Simulation summary

Cd4HgS5 (cadmium mercury sulfide) (Imm2) by Stillinger-Weber (force field) → cell volume V 497.9 Å³, number of formula units Z 2, volume per atom 24.89 Å³
Cs3BaCa2H9 (cesium barium calcium hydride) (P-3m1) by DFT-r2SCAN → unit-cell volume 326.8 Å³, number of atoms in the cell 15, volume per atom 21.79 Å³
Er2MgSi2 (erbium magnesium silicide) (P4/mbm) by DFT-r2SCAN → cell volume (Z = 2) 209.8 Å³
LiZr2Rh2CuSn2 (R3m) by r2SCAN+rVV10 → unit cell volume (hexagonal axes) 397.9 Å³, number of atoms in the cell 24
ordered Cd0.25Hg0.75S0.75Te0.25 (Pmm2) by DFT-PBEsol → cell volume 176.9 Å³, number of atoms in the cell 8
Mg3CuAl3Ge2 (P-62m) by PET-MAD-S 1.6 (machine-learned potential) → volume of the conventional unit cell (9 atoms) 155.2 Å³
W4Ni (Fmmm) by DFT-r2SCAN → unit cell volume (20 atoms) 298.3 Å³, volume per atom 14.92 Å³
AgCuIn2Sn2S8 (C2221) by r2SCAN+rVV10 → unit cell volume 1201 Å³, number of formula units Z 4, volume per atom 21.45 Å³
WMoO6 (P4/n) by PET-OMat-S (machine-learned potential) → unit cell volume 225.8 Å³, number of formula units Z 2
In3BN4 (P3m1) by MACE-MPA-0 (machine-learned potential) → cell volume V 109.8 Å³, number of atoms in the cell 8
Nb3Ru (Immm) by PET-OMAD-S (machine-learned potential) → conventional cell volume 131.4 Å³, number of atoms in the cell 8
ordered Ba0.5Sr0.5F2 (P4/mmm) by PBE+D3(BJ) → unit-cell volume 111.7 Å³, number of atoms in the cell 6
HfRuSn intermetallic (P-62m) by DFT-r2SCAN → volume of the unit cell (Z = 3) 165.2 Å³
Y4P3 (yttrium phosphide) (R-3m) by r2SCAN+rVV10 → volume of the conventional unit cell (hexagonal axes) 523.9 Å³, number of formula units Z 3
PbAl2Si2O8 (P-3) by MACE-MPA-0 (machine-learned potential) → conventional cell volume (Z = 1) 186.8 Å³
cadmium diarsenide (CdAs2) (P63/mmc) by optB86b-vdW → cell volume 134.1 Å³, number of atoms in the cell 6
CrMnNi2 intermetallic (I-4m2) by DFT-r2SCAN → unit cell volume (8 atoms) 95.28 Å³
LISe (LiInSe2) (R-3m) by DFT-PBEsol → unit cell volume (hexagonal axes) 253.3 Å³, number of atoms in the cell 12
zircon-type scandium orthovanadate (I41/amd) by DFT-r2SCAN → unit cell volume 283.4 Å³, number of formula units Z 4
ScZrGeTe (R3m) by DFT-r2SCAN → unit cell volume (hexagonal axes) 277.2 Å³, number of formula units Z 3
fluorite-type lutetium dihydride (Fm-3m) by DFT-r2SCAN → cell volume 125.6 Å³, number of atoms in the cell 12
C15H11IO4 (P-1) by r2SCAN+rVV10 → volume of the conventional unit cell 659.1 Å³, number of atoms in the cell 62
TiCuAl2 intermetallic (P4/mmm) by DFT-PBEsol → volume of the conventional unit cell 57.23 Å³, number of atoms in the cell 4
Tl3Zn2F7 (R3m) by DFT-r2SCAN → volume of the conventional unit cell (hexagonal axes, Z = 3) 670.0 Å³
Ni2CuZn intermetallic (C2/m) by DFT-r2SCAN → unit cell volume (8 atoms) 89.87 Å³
Ru2IrSi3 (ruthenium iridium silicide) (P4/mmm) by DFT-PBEsol → conventional cell volume (6 atoms) 75.72 Å³, volume per atom 12.62 Å³
MgMoN2 (magnesium molybdenum nitride) (P63/mmc) by CHGNet 0.3.0+D3(BJ) (machine-learned potential) → volume of the unit cell (8 atoms) 76.70 Å³
Rb2AuI7 (rubidium gold iodide) (I4/mmm) by r2SCAN+rVV10 → unit cell volume (Z = 2) 906.2 Å³
selenium(II) bromide (SeBr2) (Pbcn) by r2SCAN+D4 → volume of the conventional unit cell 364.4 Å³, number of formula units Z 4, volume per atom 30.37 Å³
GaAl3N3P (Amm2) by DFT-HSE06 → cell volume (16 atoms) 203.4 Å³, volume per atom 12.71 Å³
HgTe (P63mc) by PBE+D3 → unit-cell volume 286.1 Å³, number of formula units Z 4
SrAu4Al4 intermetallic (I4/m) by DFT-r2SCAN → conventional cell volume (18 atoms) 372.2 Å³